When Cu10InSn [C2/m] is calculated with r2SCAN meta-GGA, the density of states N(E) averaged over approximately E<sub>F</sub> ± 0.4 eV is 0.271 states/eV per atom and the maximum phonon frequency at Γ (simulation cell) is 235.9 cm⁻¹. When the neutral V<sub>Ni</sub> defect (site 7 of 7) in triclinic Cr-Ni compound Cr<sub>2</sub>Ni<sub>13</sub> [P-1, no. 2] (30-atom cell) is calculated with HSE06 hybrid DFT, the density of states N(E) averaged over approximately E<sub>F</sub> ± 0.4 eV is 0.302 states/eV per atom, the spin polarization ratio near the Fermi energy is 1.06 %, the net μ<sub>spin</sub> per cell is 33.92 μB and the largest single-site spin moment (m<sub>max</sub>) is 3.208 μB. We ran DFT (PBEsol) on Cu2CdSnS3Se [Cm] (Cm order with 50% unlike pairs) and found that its density of states N(E) averaged over approximately E<sub>F</sub> ± 0.4 eV is 0.296 states/eV per atom and its ΔE relative to the Cm ordered structure (67% unlike pairs) is 69.67 meV/atom. We ran DFT (PBEsol) on triclinic W-Nb compound W<sub>4</sub>Nb [P-1, no. 2] and found that its density of states N(E) averaged over approximately E<sub>F</sub> ± 0.4 eV is 0.421 states/eV per atom and its maximum phonon frequency at Γ (simulation cell) is 277.3 cm⁻¹. When orthorhombic copper(II) selenide is calculated with DFT (PBEsol), the density of states N(E) averaged over approximately E<sub>F</sub> ± 0.4 eV is 0.415 states/eV per atom. When monoclinic SrCa<sub>3</sub>Pt<sub>2</sub>Cu<sub>2</sub>Al<sub>8</sub> [Cm, no. 8] is calculated with HSE06 hybrid DFT, the density of states N(E) averaged over approximately E<sub>F</sub> ± 0.4 eV is 0.330 states/eV per atom and the formation energy referenced to the Amm2 phases of Sr<sub>2</sub>PtCuAl<sub>4</sub> and Ca<sub>2</sub>PtCuAl<sub>4</sub> is 5.421 meV/atom. When monoclinic ordered Ta<sub>8</sub>Al<sub>0.5</sub>Ga<sub>0.5</sub> [C2/m, no. 12] (at 5 GPa) is calculated with r2SCAN meta-GGA, the density of states N(E) averaged over approximately E<sub>F</sub> ± 0.4 eV is 0.896 states/eV per atom. We ran r2SCAN meta-GGA on Co substituting for Ru in ScHfRuNi [F-43m] (1 in 8) and found that its density of states N(E) averaged over approximately E<sub>F</sub> ± 0.4 eV is 0.650 states/eV per atom. When the neutral V<sub>Pt</sub> defect (next to 4 Cu, 5 Pt and 3 Y) in orthorhombic Y-Pt-Cu compound Y<sub>2</sub>Pt<sub>5</sub>Cu<sub>5</sub> [Pmmm, no. 47] (24-atom cell) is calculated with DFT-LDA, the density of states N(E) averaged over approximately E<sub>F</sub> ± 0.4 eV is 0.376 states/eV per atom. We ran BEEF-vdW on monoclinic Ti-Ni compound TiNi<sub>3</sub> [C2/m, no. 12] (remark: doubtful: the average over energy may be far from the value at the Fermi level itself, and can even change the other way) and found that its density of states N(E) averaged over approximately E<sub>F</sub> ± 0.4 eV is 0.366 states/eV per atom. We ran r²SCAN+rVV10 on tetragonal Mn-Ni-Zn compound MnNiZn<sub>6</sub> [I4/mmm, no. 139] (at 3 GPa) and found that its density of states N(E) averaged over approximately E<sub>F</sub> ± 0.4 eV is 0.328 states/eV per atom and its largest single-site spin moment (m<sub>max</sub>) is 3.307 μB. We ran vdW-DF-cx on orthorhombic scandium chromium boride (ScCrB<sub>4</sub>) [Cmmm, no. 65] and found that its density of states N(E) averaged over approximately E<sub>F</sub> ± 0.4 eV is 0.241 states/eV per atom. We ran HSE06 hybrid DFT on orthorhombic Ca<sub>2</sub>EuLa<sub>3</sub>Zn<sub>3</sub>In<sub>3</sub> [Imm2, no. 44] and found that its density of states N(E) averaged over approximately E<sub>F</sub> ± 0.4 eV is 0.463 states/eV per atom, its spin polarization ratio near the Fermi energy is 7.30 %, its largest single-site spin moment (m<sub>max</sub>) is 7.027 μB and its formation energy referenced to the F-43m phases of CaLaZnIn and EuLaZnIn is 1.801 meV/atom. When trigonal hafnium niobium telluride (Hf<sub>2</sub>NbTe<sub>6</sub>) [P-31m, no. 162] (P-31m order with 67% unlike pairs) is calculated with DFT-LDA, the density of states N(E) averaged over approximately E<sub>F</sub> ± 0.4 eV is 0.545 states/eV per atom. When Hf2PdSi2 [Immm] is calculated with optB88-vdW, the density of states N(E) averaged over approximately E<sub>F</sub> ± 0.4 eV is 0.552 states/eV per atom. We ran HSE06 hybrid DFT on monoclinic cobalt nickel aluminum silicide (CoNiAlSi<sub>2</sub>) [P2<sub>1</sub>/m, no. 11] and found that its density of states N(E) averaged over approximately E<sub>F</sub> ± 0.4 eV is 0.170 states/eV per atom.